{"formula": "Pu (δ, extrapolated to pure Pu from Al-stabilized delta alloys)", "source": "experimental", "Sommerfeld coefficient [mJ/(mol K²)]": 53}